HSEsol run on ZnMg3Te4 in P-43m finished: magnetic moment = 0.00 μB per formula unit
r2SCAN meta-GGA run on Ce2SeS in R-3m finished: net magnetic moment = 0.00 μB/formula unit
DFT (PBE) run on PtRhNaB2 in Fdd2 finished: total magnetic moment = 0.00 μB per formula unit
r2SCAN+U run on Na2FePtO5H in C2/m (remark: the magnetic order is undecided) finished: magnetic moment = 5.0 μB/formula unit
DFT (PBEsol) run on Rh3CuCo4Hf8 in I4/mmm (remark: another spin order may be lower) finished: net moment per formula unit = 1.37 μB
r2SCAN+rVV10 run on Tl2NpI2Br4 in C2/m finished: total magnetic moment per formula unit = 0.00 μB
r2SCAN+U run on Sr2CrOsO6 in R32 finished: net magnetic moment = 0.00 μB per formula unit
r2SCAN meta-GGA run on Cu7Ge in Fm-3m finished: total spin moment = 0.00 μB per formula unit
r2SCAN meta-GGA run on Na2PtHg in Fm-3m finished: total spin moment per formula unit = 0.00 μB
MGGAC run on VCs2I5Br in I4mm (remark: another spin order may be lower) finished: magnetic moment = 1.00 μB/formula unit
r2SCAN+rVV10 run on Hf2Sb3Te in Cm finished: total spin moment per formula unit = 0.00 μB
DFT (PBEsol) run on Co2MnVTa2 in C2/m (remark: another spin order may be lower) finished: M_tot = 0.92 μB per formula unit
r2SCAN meta-GGA run on VNb9 in R-3m finished: magnetic moment = 0.00 μB per formula unit
r2SCAN meta-GGA run on lanthanum tungsten nitride (LaWN3) in R3c finished: magnetic moment = 0.00 μB per formula unit
r2SCAN+rVV10 run on niobium oxytrifluoride (NbOF3) in Fmmm finished: M_tot = 0.00 μB per formula unit
r2SCANh run on Cu2AgSbS4 in Pmn21 finished: magnetic moment = 0.00 μB/formula unit
r2SCAN meta-GGA run on Pa4VSeS4 in R3m (remark: the magnetic order is undecided) finished: magnetic moment = 1.11 μB per formula unit
WC run on WFeN2 in P-6m2 finished: magnetic moment = 0.00 μB/formula unit
r2SCAN meta-GGA run on Cu2ZrHf in P4/mmm finished: total magnetic moment per formula unit = 1.5 μB
r2SCAN meta-GGA run on ZnPrCsTe3 in Cmcm (remark: 4f moments left out) finished: magnetic moment per formula unit = 0.00 μB
PBE+U run on Zn2Ni9Gd in R-3m (remark: another spin order may be lower) finished: net moment per formula unit = 4.12 μB
r2SCAN meta-GGA run on Ti2Al2BaO8 in P-3 finished: total magnetic moment per formula unit = 0.00 μB
HSE06+D3 run on InSeCl in Pnnm finished: net magnetic moment = 0.00 μB per formula unit
LAK run on BaMnWO6 in P312 finished: total magnetic moment per formula unit = 3.00 μB
DFT (PBEsol) run on Mn9Cd3CN2 in P-3m1 (remark: another spin order may be lower) finished: total magnetic moment per formula unit = 15.11 μB
PBE+U run on MnKRb2O3 in C2/m finished: magnetic moment per formula unit = 0.00 μB
DFT (PBEsol) run on Hf4C3N in R-3m finished: magnetic moment per formula unit = 0.00 μB
MS0 run on Re3WS6Te2 in P3m1 (remark: another spin order may be lower) finished: total spin moment = 0.86 μB per formula unit
DD-r2SCANH run on MoKCs2Cl6 in Fm-3m (remark: other calculations of this phase find no net moment) finished: magnetic moment = 3.0 μB per formula unit
r2SCAN+U run on SnFe2Ni3O8 in P2/m finished: magnetic moment = 0.00 μB/formula unit
r2SCAN0 run on potassium hexafluoroarsenate (KAsF6) in R-3m finished: net moment = 0.00 μB/formula unit
MS-PBEl run on Co2PbF6 in P-31m (remark: another spin order may be lower) finished: net moment per formula unit = 6.00 μB